DFT results

* RbSnP2S7 [C2]: r2SCAN+rVV10 calculated smallest direct gap 0.29 eV, calculated SOC-corrected band gap 0.08 eV